* Sn$_3$VS$_7$Te in P3m1: rVV10+SOC total magnetic moment per atom 0.10 μB/atom
* Pd$_2$Cu$_3$Zn$_3$ in Pmmm: r2SCAN meta-GGA N(E$_F$) 0.32 per eV per atom
* MgBeGe$_2$As$_4$ in I$\bar{4}$: r2SCAN meta-GGA hole effective mass m$_h$* harmonically averaged over directions 0.211 m₀, Voigt–Reuss–Hill shear modulus 39.62 GPa, VRH Young's modulus 99.47 GPa, stiffness matrix element C11 103.4 GPa, stiffness matrix element C12 48.46 GPa
* HfTi4S10 in P-3m1, -3% biaxial strain in the (0001) plane: r²SCAN+D3(BJ) average volume per atom 18.7 A^3/atom
* YRh4Zn3 in P4/mmm: r2SCAN meta-GGA reflectance at a wavelength of 450 nm 49 %, reflectance at a wavelength of 550 nm 51 %, reflectance at a wavelength of 633 nm 53 %, reflectance at a wavelength of 650 nm 53 %
* Ca3WN4 in Pmn21: r2SCAN meta-GGA formation enthalpy -1.28 eV per atom
* ordered Ba$_{0.5}$Sr$_{0.5}$O in P$\bar{6}$m2, uniaxial strain ε = +1% along [11$\bar{2}$0]: HSE06@PBE computed band gap 4.29 eV
* Sc$_5$CoPt$_2$In$_2$ in P4/mbm: r2SCAN meta-GGA asymmetry parameter of the electric field gradient at Co 0.00, In-site V$_{zz}$ -4.61 ×10²¹ V/m², asymmetry parameter of the electric field gradient at In 0.41
* Hg$_2$TeO$_5$ in Pna2$_1$: r2SCAN meta-GGA computed minimum vertical band gap in the presence of SOC 0.98 eV
* Fe3As in Pm-3m: r2SCAN meta-GGA (remark: metallic, and in good metals electrons carry most of the heat) B/G 2.38, speed of longitudinal sound waves 5.50 km/s, speed of sound (transverse waves) 2.85 km/s, Debye sound velocity v$_D$ 3.19 km/s, θ$_D$ 407 K, theoretical minimum κ$_L$ 1.1 W/(m·K)
* CaBi$_2$RuO$_8$ in P2/m: r2SCAN meta-GGA elastic stiffness C11 163 GPa, elastic stiffness C12 97.0 GPa, elastic stiffness C13 112 GPa, elastic stiffness C22 286 GPa, elastic stiffness C23 99.8 GPa, elastic stiffness C33 168 GPa
* La$_3$EuZr$_4$O$_{14}$ in R$\bar{3}$m: r2SCAN meta-GGA N$_v$ at 300 K 5e+20 cm⁻³, VB1–VB2 splitting in the spin channel of the VBM 0.08 eV, energy separation between the spin-up and spin-down valence-band maxima 0.22 eV